First-principles data

rock salt HgSe by vdW-DF-cx → volume of the conventional unit cell (8 atoms) 189.7 Å³